{"formula": "Re2TaB6", "sg": "No. 63", "xc": "DFT-r2SCAN", "ρ_calc [g cm⁻³]": 12.08, "E_coh [eV per atom]": 7.13, "DOS at EF [per eV per atom]": 0.24}
{"formula": "WK2O4", "sg": "No. 227", "xc": "DFT-r2SCAN", "ρ_calc [g cm⁻³]": 4.41, "formation energy ΔEcp relative to the most competing phases [meV atom⁻¹]": 30, "E_coh [eV per atom]": 5.33, "lab value": "WK2O4 (monoclinic, C2/m): density = 4.208 g/cm³"}
{"formula": "CuCdO2Br", "sg": "Cmcm", "xc": "r2SCAN+rVV10", "ρ_calc [g cm⁻³]": 5.98, "formation energy ΔEcp relative to the most competing phases [meV atom⁻¹]": 101, "E_coh [eV per atom]": 3.39}
{"formula": "In2SiS4", "sg": "No. 3", "xc": "r2SCAN+rVV10", "ρ_calc [g cm⁻³]": 3.56, "E_coh [eV per atom]": 3.84}
{"formula": "PtSrP", "sg": "No. 194", "xc": "DFT-r2SCAN", "ρ_calc [g cm⁻³]": 7.89, "formation energy ΔEcp relative to the most competing phases [meV atom⁻¹]": 18, "E_coh [eV per atom]": 4.86, "DOS at EF [per eV per atom]": 0.50}
{"formula": "SnPd4", "sg": "No. 87", "xc": "DFT-r2SCAN", "ρ_calc [g cm⁻³]": 11.47, "formation energy ΔEcp relative to the most competing phases [meV atom⁻¹]": 2, "E_coh [eV per atom]": 4.34, "DOS at EF [per eV per atom]": 0.44}
{"formula": "RuP4", "sg": "P41212", "xc": "r2SCAN+rVV10", "ρ_calc [g cm⁻³]": 4.85, "formation energy ΔEcp relative to the most competing phases [meV atom⁻¹]": 18, "E_coh [eV per atom]": 4.70, "lab value": "RuP4 (r (CdP4 type), P21/c): density = 4.86 g/cm³ (298 K, X-ray density)"}
{"formula": "TiMnI5", "sg": "No. 2", "xc": "r2SCAN+U+rVV10", "ρ_calc [g cm⁻³]": 4.94, "formation energy ΔEcp relative to the most competing phases [meV atom⁻¹]": 6}
{"formula": "WFeBa2O6", "sg": "No. 225", "xc": "r2SCAN+U", "ρ_calc [g cm⁻³]": 7.45}
{"formula": "FeLi2TeO6", "sg": "No. 2", "xc": "r2SCAN+U", "ρ_calc [g cm⁻³]": 4.97, "formation energy ΔEcp relative to the most competing phases [meV atom⁻¹]": 119}
{"formula": "Ge5As4", "sg": "No. 12", "xc": "DFT-r2SCAN", "ρ_calc [g cm⁻³]": 4.04, "E_coh [eV per atom]": 3.46}
{"formula": "Al2Pt2Sr", "sg": "No. 129", "xc": "r2SCAN+rVV10", "ρ_calc [g cm⁻³]": 9.04, "formation energy ΔEcp relative to the most competing phases [meV atom⁻¹]": 9, "E_coh [eV per atom]": 5.36, "DOS at EF [per eV per atom]": 0.48}
{"formula": "Ni2La2As", "sg": "No. 63", "xc": "r2SCAN+rVV10", "ρ_calc [g cm⁻³]": 7.21, "E_coh [eV per atom]": 5.01, "DOS at EF [per eV per atom]": 0.557}
{"formula": "Ho3InN", "sg": "Pm-3m", "xc": "DFT-r2SCAN", "ρ_calc [g cm⁻³]": 9.59, "DOS at EF [per eV per atom]": 0.37}
{"formula": "Sc2SeSI2", "sg": "No. 25", "xc": "vdW-DF-cx", "ρ_calc [g cm⁻³]": 4.28, "formation energy ΔEcp relative to the most competing phases [meV atom⁻¹]": 10}
{"formula": "GdCa2NaTe4", "sg": "No. 139", "xc": "DFT-r2SCAN", "ρ_calc [g cm⁻³]": 4.99, "formation energy ΔEcp relative to the most competing phases [meV atom⁻¹]": 19, "E_coh [eV per atom]": 4.02}
{"formula": "SnTc3As6", "sg": "No. 64", "xc": "r2SCAN+rVV10", "ρ_calc [g cm⁻³]": 8.36, "formation energy ΔEcp relative to the most competing phases [meV atom⁻¹]": -12, "E_coh [eV per atom]": 4.46}
{"formula": "OsPS", "sg": "No. 14", "xc": "DFT-PBE", "ρ_calc [g cm⁻³]": 9.01, "E_coh [eV per atom]": 5.51, "lab value": "density = 9.24 g/cm³ (arsenopyrite type, 298 K, X-ray density)"}
{"formula": "Al3Pa", "sg": "No. 194", "xc": "DFT-r2SCAN", "ρ_calc [g cm⁻³]": 6.67, "formation energy ΔEcp relative to the most competing phases [meV atom⁻¹]": -12, "E_coh [eV per atom]": 4.57, "DOS at EF [per eV per atom]": 0.94}
{"formula": "Nb2SrBa3O9", "sg": "No. 164", "xc": "DFT-r2SCAN", "ρ_calc [g cm⁻³]": 5.86, "formation energy ΔEcp relative to the most competing phases [meV atom⁻¹]": 8, "E_coh [eV per atom]": 6.27}
{"formula": "SnPtTe", "sg": "No. 29", "xc": "DFT-r2SCAN", "ρ_calc [g cm⁻³]": 10.46, "formation energy ΔEcp relative to the most competing phases [meV atom⁻¹]": -93, "E_coh [eV per atom]": 4.30}
{"formula": "MgGa2Te4", "sg": "Pc", "xc": "r2SCAN+rVV10", "ρ_calc [g cm⁻³]": 5.01, "formation energy ΔEcp relative to the most competing phases [meV atom⁻¹]": 5, "E_coh [eV per atom]": 3.12}
{"formula": "Pb3Cs5F15", "sg": "No. 186", "xc": "r2SCAN+rVV10", "ρ_calc [g cm⁻³]": 5.56, "formation energy ΔEcp relative to the most competing phases [meV atom⁻¹]": 44, "E_coh [eV per atom]": 3.82}
{"formula": "LiCrSn2Se6", "sg": "C2/m", "xc": "r2SCAN+rVV10", "ρ_calc [g cm⁻³]": 5.39, "formation energy ΔEcp relative to the most competing phases [meV atom⁻¹]": 15, "E_coh [eV per atom]": 3.56}